Simulation summary

Crystal  Symmetry  Functional  Elastic constant C$_{11}$ [GPa]  Elastic constant C$_{12}$ [GPa]  Elastic constant C$_{13}$ [GPa]  Elastic constant C$_{22}$ [GPa]  Elastic constant C$_{23}$ [GPa]  Elastic constant C$_{33}$ [GPa]
Cr$_{2}$Pd$_{4}$Au$_{3}$  No. 12  r2SCAN  227  137  108  198  133  227